We ran r²SCAN on orthorhombic BaMnSbSe4 (space group Pnnm) and found that its formation enthalpy is -1.07 eV/atom.
We ran r2SCAN+rVV10 on MgBe2N2(0001)/BaZnO2(0001) and found that its work of interfacial separation is 1.49 J m-2, its minimum atom–atom distance between film and substrate is 1.64 Å and its interface dipole is 0.73 eV.
We ran r2SCAN with HSE06 band edges on Ta on Li's site in β-Li3TaO4 (space group C2/c) (site 8f at 0.04 0.1 0.13, in the growth that favours it most) (remark: further charges may be stable) and found that its formation energy in the -2 charge state with the Fermi level at the valence band maximum is 13.33 eV, its formation energy in the -3 charge state with the Fermi level at the valence band maximum is 19.00 eV and its formation energy in the -4 charge state with the Fermi level at the valence band maximum is 24.85 eV.
We ran r²SCAN on orthorhombic PtAu5 (space group Cmmm) and found that its bulk elastic modulus is 170 GPa.
When the 193Ir Mössbauer spectrum of Ru2Ir3 (space group C2/c) is calculated with r²SCAN, the average Mössbauer isomer shift (IS) referenced to iridium metal is 0.50 mm/s.
We ran r²SCAN on AgAu2Zn3 (space group Cmmm) and found that its Im ε_inter at ħω = 3 eV is 11 and its Im ε_inter at ħω = 5 eV is 3.3.
When orthorhombic Y3PSbAs (space group Pmmn) ((2,2) superlattice) is calculated with HSE06, the formation enthalpy is -1.65 eV/atom.
When alpha-Nb3Br8 is calculated with r2SCAN+rVV10, the separation of the two highest valence bands in the VBM spin channel is 0.64 eV.
When amorphous Ti70Nb30 oxide is calculated with r2SCAN+rVV10 (remark: a learned potential made the glass), the Cahill–Pohl κ_min at room temperature is 1.1 W/(m·K), the high-temperature limit of the Cahill-Pohl minimum thermal conductivity is 1.2 W/(m·K), the longitudinal sound velocity vl is 5.76 km s⁻¹ and the transverse sound velocity is 3.08 km s⁻¹.
When orthorhombic Zr4VMo5Ir2 (space group Amm2) is calculated with vdW-DF-cx, the theoretical band-gap energy is 0.00 eV.
We ran rev-vdW-DF2 on an As_Te center (site 2 of 4) in trigonal ordered Hf0.75Zr0.25SeTe (space group P3m1) (substituted fraction x = 1/12) and found that its D(E) averaged from about 0.4 eV below to about 0.4 eV above EF is 0.268 states/eV per atom.
When Mo0.5W0.5Se2 on WTe2 is calculated with r2SCAN+rVV10, the binding energy per unit area is 17.4 meV Å⁻², the interlayer spacing is 3.72 Å and the interface dipole is 0.0424 eV.
When tetragonal SrMn2As2 (space group I4/mmm) is calculated with r²SCAN, the mean atomic volume is 21.8 A^3/atom.
When rhombohedral MgMnCr2Se6 (space group R3) is calculated with r²SCAN, the bulk elastic modulus is 73 GPa.
We ran HSE06 on tetragonal Sr2CoH5 (space group I4mm) (in the unit cell of Sr2IrH5) and found that its theoretical band-gap energy is 0.91 eV.
When orthorhombic CuTa2O6 (space group Pmmm) is calculated with r²SCAN, the formation enthalpy is -2.57 eV/atom.